DFT results

r2SCAN, quasi-harmonic to first order run on MgSc2S4 (magnesium scandium sulfide) [#227] finished: average linear CTE at room temperature (r2SCAN) = 7.4 ×10⁻⁶ K⁻¹, mean αL (r²SCAN, 300–1000 K) = 8.3 ×10⁻⁶ K⁻¹, mode-averaged Grüneisen parameter at room temperature calculated with the r²SCAN functional = 0.98, αV BT (300 K, r²SCAN) = 1.66 MPa/K
r2SCAN, quasi-harmonic to first order run on ZrSc2S5 [#12] finished: average linear CTE at room temperature (r2SCAN) = 10.5 ×10⁻⁶ K⁻¹, mean αL (r²SCAN, 300–1000 K) = 11.2 ×10⁻⁶ K⁻¹, mode-averaged Grüneisen parameter at room temperature calculated with the r²SCAN functional = 0.85, αV BT (300 K, r²SCAN) = 1.40 MPa/K
r2SCAN, quasi-harmonic to first order run on MoTa [#221] finished: average linear CTE at room temperature (r2SCAN) = 5.8 ×10⁻⁶ K⁻¹, mean αL (r²SCAN, 300–1000 K) = 6.3 ×10⁻⁶ K⁻¹, mode-averaged Grüneisen parameter at room temperature calculated with the r²SCAN functional = 1.74, αV BT (300 K, r²SCAN) = 4.15 MPa/K